| Compound | Space group | Theory | Result |
|---|---|---|---|
| tetragonal Tl2NpF6 (thallium neptunium fluoride) | No. 136 | r2SCAN+U | unit-cell volume 414.9 Å³; number of formula units Z 2; volume per atom 23.05 Å³ |
| Al4AsSb3 | Pmm2 | r2SCAN | unit cell volume 222.1 Å³; number of formula units Z 1 |
| orthorhombic LiZn2InTe4 (lithium zinc indium telluride) | No. 63 | r2SCAN | volume of the conventional unit cell 1036 Å³; number of formula units Z 4 |
| orthorhombic CoAl3 intermetallic | No. 63 | LDA | unit cell volume 210.2 Å³; number of formula units Z 4 |
| monoclinic ordered RuNi3Si1.5Ge0.5 | No. 6 | PET-MAD-S 1.6 (machine-learned potential) | volume of the conventional unit cell (12 atoms) 140.0 Å³ |
| Cu2Be3Te4 | P-4m2 | r2SCAN+rVV10 | conventional cell volume (9 atoms) 190.3 Å³ |
| orthorhombic BOTi3 | No. 63 | r2SCAN | volume of the unit cell 230.8 Å³; number of atoms in the cell 20 |
| orthorhombic KO6SbW | No. 46 | r2SCAN+rVV10 | volume of the unit cell (36 atoms) 541.8 Å³ |
| hexagonal bismuth selenobromide | No. 186 | r2SCAN+D3(BJ) | conventional cell volume 190.2 Å³; number of atoms in the cell 6; volume per atom 31.69 Å³ |
| Nb6MoCo5 | Immm | PBEsol | unit cell volume 346.1 Å³; number of formula units Z 2 |
| B1 lead selenide | - | PBE | unit cell volume 240.4 Å³; number of formula units Z 4 |
| orthorhombic Hf2ZnGa5 intermetallic | No. 65 | r2SCAN | volume of the unit cell (Z = 2) 268.3 Å³ |
| rock-salt niobium carbide | No. 225 | r2SCAN | unit-cell volume (8 atoms) 90.02 Å³ |
| orthorhombic copper indium sulfide | No. 31 | r2SCAN | cell volume (8 atoms) 170.7 Å³ |
| orthorhombic V5Zn intermetallic | No. 65 | PET-OMAD-S (machine-learned potential) | volume of the unit cell (12 atoms) 155.7 Å³; volume per atom 12.98 Å³ |
| orthorhombic gold difluoride | No. 64 | optB88-vdW | cell volume V 186.1 Å³; number of atoms in the cell 12 |